According to DFT (r2SCAN), δ-SnAu has a density of states within about 0.2 eV of the Fermi level of 0.314 states/eV per atom and a mean Fermi velocity of 12.02 10⁵ m/s.
At the DFT (PBEsol) level, rhombohedral Hf2CN (space group R-3m) shows a density of states within about 0.2 eV of the Fermi level of 0.226 states/eV per atom, a mean Fermi velocity of 9.080 10⁵ m/s, a Drude plasma energy (mean over directions) of 6.878 eV, a Drude plasma energy (in the basal plane) of 6.941 eV, a Drude plasma energy (along c) of 6.749 eV and a resistivity times mean free path, ρλ (mean over directions) of 10.23 10⁻¹⁶ Ω m².
According to DFT (PBEsol), a freestanding sheet of VS2 (vanadium sulfide) has a density of states within about 0.2 eV of the Fermi level of 0.633 states/eV per atom, a spin polarisation near the Fermi level of -15.10 % and a largest spin moment on one atom of 0.599 μB.
At the DFT (PBEsol) level, B2 GaRu (biaxial ε_∥ = +1%, (110) plane) shows a density of states within about 0.2 eV of the Fermi level of 0.907 states/eV per atom, a mean Fermi velocity of 4.744 10⁵ m/s, a Drude plasma energy (mean over directions) of 7.505 eV, a resistivity times mean free path, ρλ (mean over directions) of 5.682 10⁻¹⁶ Ω m², an energy relative to the unstrained cell of 3.268 meV/atom and a mean in-plane stress, positive in tension of 3.797 GPa.
At the DFT (r2SCAN) level, C15 Ni2Sc shows a density of states within about 0.2 eV of the Fermi level of 0.657 states/eV per atom.
At the DFT (PBEsol) level, a L10 FeNi(110) slab (space group P4/mmm) (d_slab = 7.0 Å) shows a density of states within about 0.2 eV of the Fermi level of 1.081 states/eV per atom, a spin polarisation near the Fermi level of -65.74 % and a largest spin moment on one atom of 2.919 μB.
According to DFT (PBE), monoclinic Ni3PtGeSi3 (space group Pm) (+1.2% [010] uniaxial strain) has a density of states within about 0.2 eV of the Fermi level of 0.299 states/eV per atom.
According to DFT (PBE), hexagonal ScAuGe (scandium gold germanide) (space group P63mc) (pressure: 2.5 GPa) (remark: doubtful) has a density of states within about 0.2 eV of the Fermi level of 0.175 states/eV per atom.